Task: estimate the DFT-r2SCAN result for YNi2Tl (space group No. 51).
Answer: energy above hull 10 meV/atom, cohesive energy 4.21 eV/atom, states at Fermi level 0.70 per eV per atom, unenhanced Sommerfeld coefficient 6.56 mJ/(mol K²), density 9.50 g/cm³ and formation energy with spin-orbit coupling -0.356 eV/atom

Q: What does DFT-r2SCAN give for CaCuIn4 (space group Cmcm)?
A: The energy above hull is 17 meV/atom, the cohesive energy is 2.91 eV/atom, the states at Fermi level is 0.28 per eV per atom, the unenhanced Sommerfeld coefficient is 4.02 mJ/(mol K²) and the density is 6.74 g/cm³.

Task: estimate the DFT-r2SCAN result for Sr2Pt2Ge (space group No. 43).
Answer: energy above hull 18 meV/atom, cohesive energy 4.71 eV/atom, states at Fermi level 0.34 per eV per atom, unenhanced Sommerfeld coefficient 4.00 mJ/(mol K²), density 8.95 g/cm³ and formation energy with spin-orbit coupling -0.909 eV/atom

Task: estimate the DFT-r2SCAN result for BaEuAg2Se2F2 (space group P4mm).
Answer: energy above hull 20 meV/atom, cohesive energy 4.33 eV/atom, states at Fermi level 0.15 per eV per atom, unenhanced Sommerfeld coefficient 2.80 mJ/(mol K²) and density 6.89 g/cm³

Task: estimate the DFT-r2SCAN result for CePd2Ge (space group No. 62).
Answer: energy above hull 7 meV/atom, cohesive energy 4.89 eV/atom, states at Fermi level 0.64 per eV per atom, unenhanced Sommerfeld coefficient 6.00 mJ/(mol K²) and density 9.09 g/cm³

Q: What does DFT-r2SCAN give for Pt2GaSi (space group P21/m)?
A: The energy above hull is 0.0 meV/atom, the cohesive energy is 5.47 eV/atom, the states at Fermi level is 0.23 per eV per atom, the unenhanced Sommerfeld coefficient is 2.20 mJ/(mol K²), the density is 13.1 g/cm³ and the formation energy with spin-orbit coupling is -0.729 eV/atom.

Task: estimate the DFT-r2SCAN result for HfZrTa4 (space group No. 216).
Answer: energy above hull 108 meV/atom, cohesive energy 7.22 eV/atom, states at Fermi level 1.89 per eV per atom, unenhanced Sommerfeld coefficient 26.76 mJ/(mol K²), density 13.7 g/cm³ and formation energy with spin-orbit coupling 0.089 eV/atom

Task: estimate the DFT-r2SCAN result for BaAuSi (space group P213).
Answer: energy above hull 13 meV/atom, cohesive energy 4.07 eV/atom, states at Fermi level 0.34 per eV per atom, unenhanced Sommerfeld coefficient 2.40 mJ/(mol K²), density 7.57 g/cm³ and formation energy with spin-orbit coupling -0.719 eV/atom

Q: What does DFT-r2SCAN give for C14 ErMg2?
A: The energy above hull is 0.0 meV/atom, the states at Fermi level is 0.84 per eV per atom, the unenhanced Sommerfeld coefficient is 5.97 mJ/(mol K²) and the density is 4.72 g/cm³.

Task: estimate the DFT-r2SCAN result for LaAu2Ge3 (space group No. 139).
Answer: energy above hull 81 meV/atom, cohesive energy 4.19 eV/atom, states at Fermi level 0.31 per eV per atom, unenhanced Sommerfeld coefficient 4.44 mJ/(mol K²), density 9.82 g/cm³ and formation energy with spin-orbit coupling -0.473 eV/atom

Q: What does DFT-r2SCAN give for ThSiH (space group No. 63)?
A: The energy above hull is 0.0 meV/atom, the cohesive energy is 5.01 eV/atom, the states at Fermi level is 0.41 per eV per atom, the unenhanced Sommerfeld coefficient is 2.91 mJ/(mol K²), the density is 8.64 g/cm³ and the formation energy with spin-orbit coupling is -0.698 eV/atom.

Task: estimate the DFT-r2SCAN result for BaLaAu2 (space group No. 11).
Answer: energy above hull 43 meV/atom, cohesive energy 4.00 eV/atom, states at Fermi level 0.89 per eV per atom, unenhanced Sommerfeld coefficient 8.36 mJ/(mol K²), density 9.24 g/cm³ and formation energy with spin-orbit coupling -0.814 eV/atom

Task: estimate the DFT-r2SCAN result for Fe2NiPt9 (space group No. 123).
Answer: energy above hull 13 meV/atom, cohesive energy 5.66 eV/atom, states at Fermi level 0.75 per eV per atom, unenhanced Sommerfeld coefficient 21.4 mJ/(mol K²), density 18.33 g/cm³ and formation energy with spin-orbit coupling -0.215 eV/atom

Task: estimate the DFT-r2SCAN result for Ce6Ni6P17 (space group No. 217).
Answer: energy above hull 3 meV/atom, cohesive energy 4.76 eV/atom, states at Fermi level 0.42 per eV per atom, unenhanced Sommerfeld coefficient 28.4 mJ/(mol K²) and density 5.54 g/cm³

Task: estimate the DFT-r2SCAN result for SrAg2In (space group No. 194).
Answer: energy above hull 55 meV/atom, cohesive energy 2.79 eV/atom, states at Fermi level 0.43 per eV per atom, unenhanced Sommerfeld coefficient 4.04 mJ/(mol K²) and density 6.65 g/cm³

Q: What does DFT-r2SCAN give for Sc3Zr2Si3 (space group No. 193)?
A: The energy above hull is 50 meV/atom, the cohesive energy is 5.48 eV/atom, the states at Fermi level is 0.84 per eV per atom, the unenhanced Sommerfeld coefficient is 15.76 mJ/(mol K²) and the density is 4.24 g/cm³.

Task: estimate the DFT-r2SCAN result for ZnInGa5 (space group P4/mmm).
Answer: energy above hull 134 meV/atom, cohesive energy 2.45 eV/atom, states at Fermi level 0.36 per eV per atom, unenhanced Sommerfeld coefficient 6.02 mJ/(mol K²) and density 6.53 g/cm³

Task: estimate the DFT-r2SCAN result for Sc4Co2Au (space group No. 166).
Answer: energy above hull 156 meV/atom, cohesive energy 4.46 eV/atom, states at Fermi level 0.50 per eV per atom, unenhanced Sommerfeld coefficient 8.19 mJ/(mol K²), density 6.42 g/cm³ and formation energy with spin-orbit coupling -0.335 eV/atom

Task: estimate the r2SCAN+rVV10 result for C18H16IS8 (space group No. 2).
Answer: energy above hull 189 meV/atom, cohesive energy 4.63 eV/atom, states at Fermi level 0.11 per eV per atom, unenhanced Sommerfeld coefficient 11.6 mJ/(mol K²), density 1.95 g/cm³ and formation energy with spin-orbit coupling 0.070 eV/atom

Task: estimate the DFT-r2SCAN result for La2Ir4GeP3 (space group No. 115).
Answer: energy above hull 56 meV/atom, cohesive energy 6.07 eV/atom, states at Fermi level 0.52 per eV per atom, unenhanced Sommerfeld coefficient 12.2 mJ/(mol K²), density 11.62 g/cm³ and formation energy with spin-orbit coupling -1.013 eV/atom

Q: What does DFT-r2SCAN give for Sr2Ag7In (space group P-4m2)?
A: The energy above hull is 66 meV/atom, the cohesive energy is 2.79 eV/atom, the states at Fermi level is 0.36 per eV per atom, the unenhanced Sommerfeld coefficient is 8.6 mJ/(mol K²) and the density is 7.33 g/cm³.

Q: What does DFT-r2SCAN give for Cs3NaHg2F9 (space group No. 164)?
A: The energy above hull is 0.0 meV/atom, the cohesive energy is 3.12 eV/atom, the states at Fermi level is 0.18 per eV per atom, the unenhanced Sommerfeld coefficient is 6.3 mJ/(mol K²), the density is 6.01 g/cm³ and the formation energy with spin-orbit coupling is -2.320 eV/atom.

Q: What does r2SCAN+rVV10 give for Sr5Ga2Bi6 (space group Pbam)?
A: The energy above hull is 12 meV/atom, the cohesive energy is 3.20 eV/atom, the states at Fermi level is 0.07 per eV per atom, the unenhanced Sommerfeld coefficient is 2.2 mJ/(mol K²), the density is 6.81 g/cm³ and the formation energy with spin-orbit coupling is -0.807 eV/atom.

Task: estimate the DFT-r2SCAN result for MgRuIr2Ga4 (space group No. 166).
Answer: energy above hull 105 meV/atom, cohesive energy 4.60 eV/atom, states at Fermi level 0.26 per eV per atom, unenhanced Sommerfeld coefficient 4.96 mJ/(mol K²), density 11.51 g/cm³ and formation energy with spin-orbit coupling -0.387 eV/atom